First-principles data

Within PBEsol, B2 VFe is found to have a net moment of 0.74 μB/formula unit.
trigonal AlSiO3 [P-31m] was studied in HSE06, where its net moment equals 0.00 μB/formula unit.
Within HSE06, tetragonal AcWN3 [P41] is found to have a net moment of 0.00 μB/formula unit.
Within r2SCAN, tetragonal MgRu [I4122] is found to have a net moment of 0.00 μB/formula unit.
tetragonal NaReSiN4 [I-4] was studied in PBE, where its net moment equals 0.00 μB/formula unit.
Within r2SCAN, orthorhombic TiVMn [Cmcm] is found to have a net moment of 0.32 μB/formula unit.
Within r2SCAN+rVV10, orthorhombic Nb2BC [Cmcm] is found to have a net moment of 0.00 μB/formula unit.
Li2Cu8B19C22N19I10 [P1] was studied in r2SCAN+rVV10, where its net moment equals 0.00 μB/formula unit.